composition & method & Sommerfeld coefficient [mJ/(mol K²)] \\
\hline
LaNi4Cu (polycrystal) & experiment & 32 \\